Computed values

| Crystal | Symmetry | Functional | d_min(Pd–first shell) [Å] |
|---|---|---|---|
| Pd₃TaTeSe₇ | Pm | r2SCAN+D3(BJ) | 2.483 |